Task: estimate the r2SCAN+rVV10 result for Na₂MgSn₂Se₆ (No. 12).
Answer: E above hull 4 meV/atom, cohesive energy of the solid 3.38 eV/atom, crystallographic density Dx 4.71 g/cc and formation energy per atom including spin-orbit coupling -0.906 eV/atom

Q: What does r2SCAN+rVV10 give for Cs₂MnNbSe₄ (No. 70)?
A: The E above hull is 72 meV/atom, the cohesive energy of the solid is 4.04 eV/atom and the crystallographic density Dx is 4.45 g/cc.

Q: What does r2SCAN+rVV10 give for P₄N₃Cl₁₁ (No. 146)?
A: The E above hull is 18 meV/atom, the cohesive energy of the solid is 3.17 eV/atom and the crystallographic density Dx is 2.01 g/cc.

Task: estimate the r2SCAN+rVV10 result for ordered CaTe₀.₅Se₀.₅ (No. 166).
Answer: E above hull 21 meV/atom, cohesive energy of the solid 4.52 eV/atom, crystallographic density Dx 4.14 g/cc and formation energy per atom including spin-orbit coupling -2.106 eV/atom

Q: What does r2SCAN+rVV10 give for AlAsS₄ (No. 82)?
A: The E above hull is 80 meV/atom, the cohesive energy of the solid is 3.70 eV/atom and the crystallographic density Dx is 2.73 g/cc.

Task: estimate the DFT-r2SCAN result for cadmium oxide (CdO) (No. 156).
Answer: E above hull 84 meV/atom, cohesive energy of the solid 3.13 eV/atom and crystallographic density Dx 6.54 g/cc
As measured, CdO (Fm-3m) has a cohesive energy of 147.5 kcal/mol. As measured, CdO (rock-salt, Fm-3m) has a density of 8.15 g/cm³.

Task: estimate the DFT-r2SCAN result for cupromolybdite (Cu₃Mo₂O₉).
Answer: E above hull 10 meV/atom, cohesive energy of the solid 4.98 eV/atom and crystallographic density Dx 4.51 g/cc

Task: estimate the r2SCAN+U+rVV10 result for SrVI₄ (No. 12).
Answer: E above hull 49 meV/atom, crystallographic density Dx 4.65 g/cc and formation energy per atom including spin-orbit coupling -1.291 eV/atom

Task: estimate the DFT-r2SCAN result for Rb₂ZrMo₃O₁₂ (No. 15).
Answer: E above hull 4 meV/atom, cohesive energy of the solid 5.69 eV/atom and crystallographic density Dx 3.72 g/cc

Task: estimate the DFT-r2SCAN result for NaErSi₂O₆ (No. 15) (remark: 4f levels left out).
Answer: E above hull 0.0 meV/atom and crystallographic density Dx 4.60 g/cc

Task: estimate the r2SCAN+rVV10 result for C₈H₆Br₄ (No. 2).
Answer: E above hull 141 meV/atom, cohesive energy of the solid 4.55 eV/atom and crystallographic density Dx 2.71 g/cc

Q: What does r2SCAN+rVV10 give for C₈H₇Co₂O₆P (No. 9)?
A: The E above hull is 150 meV/atom, the cohesive energy of the solid is 5.22 eV/atom and the crystallographic density Dx is 2.51 g/cc.